## Ca2MgZn16 (R3m)
r2SCAN results
incompressibility: 76 GPa

## AgAl (Pmmn)
r2SCAN results
ħω_p (intraband, unscreened): 6.72 eV
lowest of the three principal unscreened plasma energies: 6.02 eV
position of the lowest plasmon resonance: 13.52 eV
plasmonic FOM (−Re ε/Im ε) at 633 nm: 0.64
percentage of solar radiation absorbed by an opaque slab: 27 %
VLT (10 nm film): 16 %